formula; symmetry; method; result
InZnPTe; R3m; MACE-MPA-0+D3(BJ) (machine-learned potential); unit cell volume (hexagonal axes, 12 atoms) 323.8 Å³
Hf4Co4Si7; I4/mmm; MACE-MPA-0 (machine-learned potential); "unit cell volume 829.1 Å³; number of formula units Z 4"
Ru3CoSi4; Pm; PET-OMat-S (machine-learned potential); unit cell volume (Z = 1) 105.7 Å³
In2Mg2Se5; P-3m1; r2SCAN+rVV10; "unit cell volume (Z = 1) 229.9 Å³; volume per atom 25.54 Å³"
Mn3Co2LiO8; Cm; r2SCAN; "unit cell volume 272.2 Å³; number of atoms in the cell 28"
Sn3InAu; Cc; r2SCAN; unit cell volume (Z = 4) 504.2 Å³
NaY(PO4)F; C2/m; r2SCAN; "unit cell volume 384.6 Å³; number of formula units Z 4"
InLu2YMg2; P3m1; r2SCAN; "unit cell volume (Z = 1) 154.1 Å³; volume per atom 25.69 Å³"